Calculations on Sc2AgLi in Cmcm with r2SCAN yield a formation enthalpy of -0.1 eV atom⁻¹.

Calculations on Y2NiPdC in P4/mmm with r2SCAN yield a C 2p PDOS per atom integrated over occupied states of 3.5 and a DOS-weighted average of E − EF over occupied C 2p states of -3.41 eV.

Calculations on D03 AlCu₃ (uniaxial [001] strain of +2%) with HSE06 yield a DOS within ~0.2 eV of EF of 0.222 states/eV per atom and a ⟨vF⟩ of 14.37 10⁵ m/s.

Calculations on Ni₈TiY₃ in R3m, No. 160 with r2SCAN yield an absorptive part of the interband relative permittivity at 0.5 eV of 86, an absorptive part of the interband relative permittivity at 0.75 eV of 76, an absorptive part of the interband relative permittivity at 1 eV of 55, an absorptive part of the interband relative permittivity at 1.25 eV of 43, an absorptive part of the interband relative permittivity at 1.5 eV of 38 and an absorptive part of the interband relative permittivity at 2 eV of 22.

Calculations on beta-Ga₂O₃ with MS2 yield an elastic modulus C33 of 337 GPa, an elastic modulus C44 of 49.6 GPa and an elastic modulus C66 of 91.9 GPa.

Calculations on ordered ZrTe₀.₅Se₀.₅ in P4mm, No. 99 with r2SCAN yield a formation enthalpy of -1.2 eV atom⁻¹.

Calculations on titanite-type CaGe₂O₅ in C2/c, No. 15 (600 K) with r2SCAN yield a size of cubic forces relative to harmonic forces in per cent for classical thermal motion of 20, a 100 × τ_4ph⁻¹/τ_total⁻¹ for heat-carrying modes of 11 and a coherence contribution to lattice thermal conductivity in percent of 21.

With GAM, we obtain for BaLi₂Pd in Cmcm, No. 63 (remark: doubtful: it includes the strain energy of another functional's geometry) a formation enthalpy of -0.1 eV atom⁻¹.

Calculations on Ag₂La₄Ru in C2/m, No. 12 with r2SCAN yield a free-carrier plasma frequency of 2.65 eV, a vF,rms of 3.11 ×10⁵ m/s, a product of electrical resistivity ρ and carrier mean free path λ of 23.4 ×10⁻¹⁶ Ω m², a minimum plasma frequency of 2.47 eV, a maximum Drude plasma frequency of 2.79 eV and a ρ0λ along the best axis of 21.6 ×10⁻¹⁶ Ω m².

Calculations on the L12 Ni₃Sn (111) surface in Pm3̄m, No. 221 with the study of a molecule's splitting in DFT (r2SCAN, on a path from the gas that only a learned potential relaxed) (remark: on (111)) yield a DFT-r2SCAN reaction barrier for H₂S dissociation starting from the free molecule and clean surface of 0.00 eV.

With r2SCAN+rVV10, we obtain for Cl₆RbSnTl in P3̄1c, No. 163 a band center ε_5s − E_VBM of occupied Sn states of -7.99 eV, a Sn 5p PDOS per atom integrated over occupied states of 1.8, a Cl 3p PDOS per atom integrated over occupied states of 5.5 and a band center ε_3p − E_VBM of occupied Cl states of -1.58 eV.

With r2SCAN+rVV10, we obtain for Na₂HPO₃·5H₂O in Pmn2₁, No. 31 a root-mean-square displacement of Na along one axis at 298 K of 0.151 Å, a root-mean-square displacement of H along one axis at 298 K of 0.188 Å, a root-mean-square displacement of P along one axis at 298 K of 0.116 Å and a root-mean-square displacement of O along one axis at 298 K of 0.149 Å.

Calculations on C₁₆H₁₂N₂NiO₅ in P1̄, No. 2 with r2SCAN+rVV10 yield a principal EFG component Vzz at the Ni site of 4.91 ×10²¹ V/m², a nickel electric field gradient (EFG) asymmetry parameter of 0.47, an unsigned quadrupole coupling constant (QCC) of Ni of 19.2 MHz and a highest pure quadrupole resonance frequency of nickel of 9.96 MHz.

Calculations on monoclinic BLi₃N₂ with r2SCAN yield a static relative permittivity of 10.

Calculations on Tl2Sc2SnSe6 in C2/m with r2SCAN+rVV10 yield a formation energy relative to the convex hull of 33 meV per atom, an E_coh per atom of 4.13 eV atom⁻¹, a D_calc of 5.92 g cm⁻³ and an energy of formation including the spin-orbit interaction of -1.119 eV atom⁻¹.

With the study of a defect (r2SCAN+rVV10, against HSE06's band edges), we obtain for a Mnᵢ center in Bi₃SbTe₆ in R3̄m, No. 166 a formation energy of the interstitial with the Fermi level at midgap, referenced to the pure element of -0.25 eV.